Computed values

Formula  Symmetry  Method  Result
rhombohedral barium indium oxide Ba₃In₄O₉  R32  HSE06  computed least direct gap 3.08 eV; computed band gap with spin-orbit coupling 3.08 eV
rhombohedral strontium hexafluorogermanate  R3̄  GW (G0W0 from r2SCAN)  computed least direct gap 11.72 eV; quasiparticle weight at valence top 0.82; quasiparticle weight at conduction bottom 0.89; computed band gap with spin-orbit coupling 11.54 eV; computed least direct gap with spin-orbit coupling 11.71 eV
K2NaAlGeS5  P1  HSE06  computed least direct gap 3.67 eV
YCu2O4  C2/c  r2SCAN+U  computed least direct gap 0.84 eV